Calculated properties

crystal; space group; functional; real part of the dielectric function at 633 nm; imaginary part of the dielectric function at 633 nm
Cd1 H1 Pd3; Pm-3m; DFT (r2SCAN); -0.94; 18
Ca2 Pd1 Sr1; Cmcm; DFT (r2SCAN); -8.7; 6.7
Ba1 Bi12 Ni4; Im-3; r2SCAN+rVV10; -9.9; 24
Mg2 Pd1 Si2; P4/mbm; DFT (r2SCAN); 18; 21
BaSrBi4; Pm; r2SCAN+rVV10; 4.1; 23
Ti3ZnC2 MAX phase; -; DFT (r2SCAN); 6.1; 11
As2 Ca1 La2; P4/mbm; r2SCAN+rVV10; 6.9; 8.8
Al1 Ge1 Ho1; Cmcm; DFT (r2SCAN); 3.7; 24
V4Cr3Ir; P4/mmm; DFT (r2SCAN); 16; 31
Ga5 Ir1 Y3; P-62m; DFT (r2SCAN); 13; 19
Ag2 Ge4 Sr3; C2/m; DFT (r2SCAN); 5.5; 12
Ag1 Al2 Sc1; P4/mmm; DFT (r2SCAN); -1.7; 18
Ca1 La4 Te5; I4/mmm; r2SCAN+rVV10; 1.3; 3.4
Sr2Au3ZnIn4; P-4m2; DFT (r2SCAN); -15; 20
Ga4 Ir3 Pt1 Sr2; P-4m2; DFT (r2SCAN); -4.1; 21
ScFe2Ga; Pmma; DFT (r2SCAN); -1.6; 20
La3 P1 S2; Immm; r2SCAN+rVV10; 1.5; 1.3
Pd1 Sr1 Zn3; Cmcm; DFT (r2SCAN); -18; 15
Pd15 Sc4 Sn1; P4/mmm; DFT (r2SCAN); 15; 24
Ag7 Pd1; Fm-3m; DFT (r2SCAN); -13; 7.2
Ca6 In1 Mg2; P-3m1; DFT (r2SCAN); -8.8; 6.6
Sr2MgNi3As4; P-4m2; DFT (r2SCAN); 0.54; 4.4
Al2 Ba3; Cmmm; DFT (r2SCAN); -2.3; 11
H1 W1; P6_3/mmc; DFT (r2SCAN); 12; 15
Pt2ZnGa4; R-3m; DFT (r2SCAN); -12; 11
Nb1 S2; R-3m; r2SCAN+rVV10; -0.71; 6.1
Mo1 Ni1 Si1; P2_1/m; DFT (r2SCAN); 3.4; 23
Ba2 Rh5 Sn4; Fmmm; DFT (r2SCAN); -0.48; 13
La5Ru2Ag; I4/mcm; DFT (r2SCAN); -6.4; 23
CaMg3Rh4; P4/mmm; DFT (r2SCAN); -5.3; 12
C2 Hf4 P1 Zn1; P-6m2; DFT (r2SCAN); 4.8; 6.6
Cu3 Pt4 Rh1; I4/mmm; DFT (r2SCAN); -18; 26